First-principles data

Compound & Symmetry & Method & Rigidity modulus [GPa] & Elastic modulus (E) [GPa] & Poisson ratio & ρ [g/cc] & B [GPa] & Elastic anisotropy (universal index) \\
\hline
Mg2Pd4Ag3 & C2/m & r²SCAN & 40.1 & 108 & 0.35 & 9.19 & 121 & 1.3 \\